{"compound": "SbRh₃", "space_group": "Pm3̄m", "method": "DFT (PBEsol)", "volume of the conventional unit cell (4 atoms) [Å³]": 60.03}
{"compound": "Cd₅S₃Se₂", "space_group": "R3m", "method": "PBE+D4", "volume of the conventional unit cell (hexagonal axes) [Å³]": 801.8, "number of atoms in the cell": 30}
{"compound": "La2O3", "space_group": "Pbcn", "method": "r2SCAN meta-GGA", "volume of the conventional unit cell (20 atoms) [Å³]": 343.8}
{"compound": "FeK₂Cl₅", "space_group": "P4/mmm", "method": "r2SCAN+U", "volume of the conventional unit cell (8 atoms) [Å³]": 232.0, "volume per atom [Å³]": 29.00}
{"compound": "Sc3RhGaAl2SnGe", "space_group": "Ima2", "method": "r2SCAN meta-GGA", "volume of the conventional unit cell [Å³]": 659.2, "number of atoms in the cell": 36}
{"compound": "ZrTiN2", "space_group": "R-3m", "method": "DFT (PBEsol)", "volume of the conventional unit cell (hexagonal axes, 12 atoms) [Å³]": 126.9}
{"compound": "lutetium phosphate", "space_group": "I4₁/a", "method": "r2SCAN meta-GGA", "volume of the conventional unit cell (Z = 4) [Å³]": 249.6}
{"compound": "Ce2TeH4", "space_group": "R-3m", "method": "mBEEF", "volume of the conventional unit cell (hexagonal axes, Z = 3) [Å³]": 332.0, "volume per atom [Å³]": 15.81}
{"compound": "chalcopyrite zinc silicon phosphide", "method": "rMS-RPBEl", "volume of the conventional unit cell [Å³]": 307.2, "number of atoms in the cell": 16, "volume per atom [Å³]": 19.20}
{"compound": "Pb₂CoMnY₂", "space_group": "P4̄m2", "method": "DFT (PBEsol)", "volume of the conventional unit cell (Z = 1) [Å³]": 133.1, "volume per atom [Å³]": 22.18}
{"compound": "C₁₆H₁₅CdClN₂O₂S", "space_group": "P1̄", "method": "r2SCAN+rVV10", "volume of the conventional unit cell (Z = 2) [Å³]": 817.0}
{"compound": "Ge₅S₂Se₃", "space_group": "Immm", "method": "DFT (PBE)", "volume of the conventional unit cell [Å³]": 438.0, "number of formula units Z": 2}
{"compound": "CuLaBaS₂Se", "space_group": "Cmcm", "method": "DFT (PBEsol)", "volume of the conventional unit cell (24 atoms) [Å³]": 614.5}
{"compound": "InAgGeO₄", "space_group": "I4̄", "method": "DFT (PBEsol)", "volume of the conventional unit cell (14 atoms) [Å³]": 226.9}
{"compound": "Ni2B", "space_group": "I4/mmm", "method": "BEEF-vdW", "volume of the conventional unit cell (Z = 2) [Å³]": 58.12, "volume per atom [Å³]": 9.687}
{"compound": "GaInCu₂Pd₂Hf₂", "space_group": "P4̄m2", "method": "r2SCAN meta-GGA", "volume of the conventional unit cell [Å³]": 129.0, "number of formula units Z": 1, "volume per atom [Å³]": 16.12}